Simulation summary

AlF6LiRb2 in P-3m1, no. 164, -1% equibiaxial strain in (11-20); DFT (r2SCAN); strain-induced change in total energy: 0.717 meV atom⁻¹; ⟨σ∥⟩ (tension positive): -0.803 GPa
rock-salt sodium bromide in Fm-3m, no. 225, +2% strain along the [110] axis, no transverse cell relaxation; PET-OMAD-S+D3(BJ) (machine-learned potential); strain-induced change in total energy: 1.223 meV atom⁻¹; uniaxial stress σ (positive in tension): 0.785 GPa
Ba3O9Ti2Zr in Pmm2, no. 25, +3% equibiaxial strain in (010); DFT (PBEsol); strain-induced change in total energy: 17.14 meV atom⁻¹; ⟨σ∥⟩ (tension positive): 6.561 GPa
orthorhombic perovskite barium titanium oxide, sheared by +4.5% between the [010] and [001] axes; DFT (PBEsol); strain-induced change in total energy: 2.036 meV atom⁻¹; τ: 1.345 GPa
Ca2Ta2O7 in Fd-3m, -4.5% uniaxial strain along [111], other dimensions held; DFT (r2SCAN); strain-induced change in total energy: 27.62 meV atom⁻¹; uniaxial stress σ (positive in tension): -15.60 GPa
orthorhombic-II hafnium dioxide, uniaxially strained by -2% along [010]; DFT (PBEsol); strain-induced change in total energy: 3.613 meV atom⁻¹; uniaxial stress σ (positive in tension): -5.985 GPa
super-Cmcm indium(III) antimonide, +2.4% strain along the [001] axis, no transverse cell relaxation; DFT (r2SCAN) (remark: doubtful); strain-induced change in total energy: 1.964 meV atom⁻¹
Ti3InN in Pm-3m, +4.5% uniaxial strain along [001], other dimensions held; DFT (PBEsol); strain-induced change in total energy: 13.40 meV atom⁻¹; uniaxial stress σ (positive in tension): 7.107 GPa
Hf3Nb5Ru4 in I4/mmm, +2% uniaxial strain along [001]; DFT (r2SCAN) (remark: doubtful); strain-induced change in total energy: 2.036 meV atom⁻¹
C8Nb3Si5 in P3m1, no. 156, +2.4% strain along the [1-100] axis, no transverse cell relaxation; SevenNet-0 (machine-learned potential); strain-induced change in total energy: 6.494 meV atom⁻¹; uniaxial stress σ (positive in tension): 7.357 GPa
CuGePSe in R3m, no. 160, -0.75% equibiaxial strain in (10-10); SevenNet-l3i5 (machine-learned potential); strain-induced change in total energy: 0.707 meV atom⁻¹; ⟨σ∥⟩ (tension positive): -0.725 GPa
Cl2F2La2Se in R-3m, no. 166, uniaxially strained by +2.4% along [1-100]; DFT-LDA; strain-induced change in total energy: 3.995 meV atom⁻¹; uniaxial stress σ (positive in tension): 2.442 GPa